Simulation summary

At the r2SCAN+U level, VSF3 (space group P21/c) shows a root-mean-square displacement of fluorine atoms along a at 298 K of 0.141 Å, a root-mean-square displacement of fluorine atoms along b at 298 K of 0.140 Å and a √⟨u_c²⟩ of F at 298 K of 0.140 Å.

At the r2SCAN level, GaV₆P (space group Pm-3) shows a nearest-neighbour V–V distance of 2.26 Å, a shortest V–P distance of 2.60 Å and a shortest V–Ga distance of 2.63 Å.

According to r2SCAN+U, Mn₃Co₂O₈ (space group Pmn2₁) (at 600 kelvin) has a κL,a of 10 W/(m·K), a phonon thermal conductivity along b of 9.9 W/(m·K) and a lattice thermal conductivity κl in the c direction of 4.7 W/(m·K).

According to r2SCAN, Hf2NiPdCu2Ga2 (space group P-4m2) has a shortest Hf–Cu distance of 2.63 Å, a shortest Hf–Ni distance of 2.63 Å, a shortest Cu–Ga distance of 2.64 Å, a shortest Ni–Ga distance of 2.64 Å and a shortest Pd–Ga distance of 2.71 Å.

At the PBEsol+DMFT level, the Cl(B) defect in FeMnScB₂ (space group I-4m2) (10% Cl doping) shows a largest long-lived d-shell local moment in the paramagnetic state of 1.519 μB and a largest instantaneous d-shell magnetic moment of 2.374 μB.

At the r2SCAN level, Sc5As2Te4 (space group P2/m) shows a theoretical band gap Eg of 0.0 eV.

According to r2SCAN, Zn₃Y₂ (space group Fdd2) has a g(EF) of 0.87 per eV per atom.

According to r2SCAN, the (211) face of G-phase Al₁₆Ni₇Zr₆ (NSP calculation) has a surface energy σ of 2.0 J/m².

According to r2SCAN, SrPt2In2 (space group I4/mmm) has an interband contribution to ε2 at 0.5 eV of 39, an interband contribution to ε2 at 0.75 eV of 43, an interband contribution to ε2 at 1 eV of 31, an interband contribution to ε2 at 1.25 eV of 18, an interband contribution to ε2 at 1.5 eV of 12 and an interband contribution to ε2 at 2 eV of 8.4.

According to r2SCAN, ordered Hf₀.₇₅Zr₀.₂₅O₂ (space group P-1) (at 300 kelvin) has a cubic force at classical thermal amplitudes (% of harmonic) of 12, a four-phonon share of heat-carrying phonon scattering in per cent of 3 and a coherences' conductivity κC as a percentage of total lattice thermal conductivity of 6.

At the r2SCAN level, IrCoNbMg (space group F-43m) shows a reflectivity at 450 nm of 58 %, a reflectivity at 550 nm of 52 %, a reflectivity at 633 nm of 51 % and a reflectivity at 650 nm of 51 %.

According to r2SCAN, Ga₃ZnON₃ (space group P1) has a B/G ratio of 1.97, a P-wave velocity VP of 7.10 km s⁻¹, a transverse wave speed cT of 3.90 km s⁻¹, an average elastic wave velocity vm of 4.35 km s⁻¹, a Debye temperature of 574 K and a minimum phonon thermal conductivity of 1.6 W/(m·K).

At the r2SCAN level, V₂Li₂O₅F₂ (space group Cc) shows a CBM effective mass of 3.40 m_0.

At the r2SCAN level, 2H-CuYO₂ (space group P6₃/mmc) ((10-10) in-plane biaxial strain of -0.8%) (remark: without LO-TO splitting) shows a highest-frequency Γ mode without LO–TO splitting of 753 1/cm.

According to r2SCAN, RbHf₂P₃O₁₂ (space group R-3c) has a mean Bader basin volume V_Bader of Rb of 26.7 Å^3, a mean Bader basin volume V_Bader of Hf of 9.9 Å^3, a mean Bader basin volume V_Bader of P of 2.7 Å^3 and a mean Bader basin volume V_Bader of O of 16.8 Å^3.

At the r2SCAN+rVV10 level, InTlS₂-II shows a net magnetization of 0.0 μ_B/atom.